First-principles data

Hf5CN4 in I4/mmm, neutral Hf vacancy (next to 4 C and 2 N), 50-atom cell, from the pure elements by BEEF-vdW (remark: doubtful: it includes the strain energy of another functional's geometry) → ΔEf 4.8 eV